formula  symmetry  functional  remark  result
YScAl2O6  Pmc21  r2SCAN  -  total spin moment 0.00 μB/formula unit
BiGaTiS$_5$  C2/m  r2SCAN+rVV10  -  total spin moment 0.00 μB/formula unit
ZrGa2  Cmmm  r2SCAN+rVV10  -  net magnetic moment 0.00 μB/formula unit
Ba$_3$Sc$_2$O$_5$Cl$_2$  I4/mmm  r2SCAN+rVV10  -  magnetic moment 0.00 μB/formula unit
Rb$_6$V$_2$O$_7$  P2$_1$/c  r2SCAN  -  total spin moment 0.00 μB per formula unit
KRhF$_6$  R-3  rSCAN  other calculations of this phase find no net moment  magnetic moment 2.0 μB per formula unit
HoNbB4  P6/mmm  r2SCAN  4f moments left out  total magnetic moment per formula unit 0.00 μB
NiAsO$_3$  P1  HSE06  -  magnetic moment 0.00 μB/formula unit
VPt$_3$Se$_6$Te$_2$  P3m1  SOGGA  another spin order may be lower  magnetic moment 1.6 μB/formula unit
MnO  I-43d  r2SCAN+U  -  total spin moment 0.00 μB/formula unit
Cu$_3$Cd$_6$In$_3$Sn$_2$S$_{14}$  P1  r2SCAN+rVV10  -  net magnetisation 0.00 μB per formula unit
Pb2CuTeO6  I4/m, No. 87  PBE  other calculations of this phase find no net moment  total spin moment per formula unit 1.0 μB
Y$_3$Pd$_2$Au$_3$  P4/mmm  r2SCAN+rVV10  -  magnetic moment 0.00 μB/formula unit
Fe$_2$CoPd  P4/mmm  revTPSS  another spin order may be lower  total magnetic moment 7.78 μB/formula unit
Ce3B2N4  Immm  r2SCAN  -  net moment per formula unit 0.00 μB
scheelite ZrGeO$_4$  -  HSE06  -  net moment per formula unit 0.00 μB